Formula & Space group & Theory & Formation energy [eV per atom] \\
\hline
Na3LaAs2 & P-3m1 & RPA@r2SCAN & -0.86 \\
Co2Ni9Pd & P4/mmm & DFT-r2SCAN & 0.02 \\
bismuth indium gallium sulfide (BiIn2GaS6) & P21/m & r2SCAN+rVV10 & -0.72 \\
Sr2CoTiO6 & P4/mmm & r2SCAN+U & -2.65 \\